Calculated properties

We ran revPBE+D3(BJ) on a neutral Al vacancy (site 4 of 6) in Al6As5Sb (space group P3m1) (36-atom cell, chemical potentials of the pure elements) (remark: doubtful: it includes the strain energy of another functional's geometry) and found that its formation energy is 3.6 eV.

We ran SevenNet-l3i5 (machine-learned potential) on a neutral Ti antisite on the Br site in TiBr3 (titanium(III) bromide) (space group R-3) (supercell of 32 atoms, under titanium-rich conditions) (remark: doubtful: it includes the strain energy of another functional's geometry) and found that its formation energy is 0.8 eV.

When a neutral As vacancy in InAl3N3As (space group P3m1) (under +3% of biaxial strain in the (0001) plane (on the ordered crystal's own axes), 32-atom cell, from the pure elements) is calculated with DFT (PBE) (remark: doubtful: it includes the strain energy of another functional's geometry), the formation energy is 0.8 eV.

We ran DFT (PBE) on the neutral Ba self-interstitial in β-Fe2BaS4 (28-atom cell, chemical potentials of the pure elements) and found that its formation energy is -1.0 eV.

We ran DFT (PBE) on a neutral Ga vacancy (site 1 of 3) in Ga3AlO6 (space group R3) (40-atom cell, from the pure elements) and found that its formation energy is 8.4 eV.

We ran r2SCAN+D3(BJ) on a neutral Se vacancy in β-InSe (space group P63/mmc) (32-atom cell, In-rich) and found that its formation energy is 1.4 eV.

We ran DFT (PBE) on a neutral Sb vacancy (next to 3 Se and 3 Te) in a sheet of Sb2Se2Te (35-atom cell, chemical potentials of the pure elements) (remark: doubtful: it includes the strain energy of another functional's geometry) and found that its formation energy is 1.8 eV.

We ran DFT-LDA on the neutral P self-interstitial in 2H-aluminum monophosphide (supercell of 36 atoms, under aluminum-rich conditions) (remark: doubtful: it includes the strain energy of another functional's geometry) and found that its formation energy is 4.1 eV.